HSE06 hybrid DFT run on alpha-quartz O2Si, boron-zirconium pair (BSi–ZrSi) (remark: shallow levels aren't counted) finished: lowest stable q = -1 e